First-principles data

Calculations on FeRh2Pt in Pmm2 with r²SCAN yield a V_zz at the Fe nucleus of 0.68 ×10²¹ V/m². Calculations on Ba3Ag4As4 in Immm with r²SCAN yield a ΔH_f of -0.75 eV atom⁻¹. With r²SCAN, we obtain for Y3P2Se in I4/mmm an avg. Bader charge (Y) of 1.82 e, an avg. Bader charge (P) of -1.96 e and an avg. Bader charge (Se) of -1.53 e. With r²SCAN, we obtain for Fr2AmF7 in C2/c a magnetic moment per atom of 0.40 μB/atom.